Computed values

formula; symmetry; method; remark; result
Ba2Cd3O5; C2/m; DFT (r2SCAN); no self-trapped carrier was found; electron self-trapping energy 0.00 eV
RbNaTiGeO5; Cmme; DFT (r2SCAN); -; "electron self-trapping energy 1.16 eV; depth of the self-trapped electron's level 2.48 eV; self-trapping energy of an electron on a metal or metalloid 1.16 eV"